DFT (r2SCAN) predicts that Fe8Rh3Al [Pmmm] has a computed VBM–CBM gap of 0.00 eV.